{"compound": "Cs2VI2Cl4", "space_group": "Immm, orthorhombic", "method": "r2SCAN+U+rVV10", "closest V–Cl contact distance [angstrom]": 2.31, "closest V–I contact distance [angstrom]": 2.76, "closest Cs–Cl contact distance [angstrom]": 3.70}